Task: estimate the r2SCAN result for monoclinic Ag<sub>2</sub>Au<sub>4</sub>Ga<sub>3</sub>Al<sub>3</sub>O<sub>12</sub> (C2/m, no. 12) (remark: no self-trapped carrier was found).
Answer: electron self-trapping energy 0.00 eV

Q: What does r2SCAN give for tetragonal YBi<sub>2</sub>O<sub>4</sub>Br (P4/mmm, no. 123) (remark: no self-trapped carrier was found)?
A: The electron self-trapping energy is 0.00 eV.

Q: What does r2SCAN give for trigonal lanthanum orthotellurate (P321, no. 150)?
A: The electron self-trapping energy is 1.34 eV, the energy of the self-trapped electron level below the conduction band edge is 2.83 eV and the energy gain from electron self-localization on a metal or metalloid atom is 1.34 eV.

Task: estimate the r2SCAN result for monoclinic ZrSnO<sub>4</sub> (P2/c, no. 13).
Answer: electron self-trapping energy 0.27 eV, energy of the self-trapped electron level below the conduction band edge 1.40 eV and energy gain from electron self-localization on a metal or metalloid atom 0.27 eV

Q: What does r2SCAN give for orthorhombic Li<sub>4</sub>V<sub>2</sub>O<sub>7</sub> (P2<sub>1</sub>2<sub>1</sub>2<sub>1</sub>, no. 19)?
A: The electron self-trapping energy is 1.01 eV, the energy of the self-trapped electron level below the conduction band edge is 2.18 eV and the energy gain from electron self-localization on a metal or metalloid atom is 1.01 eV.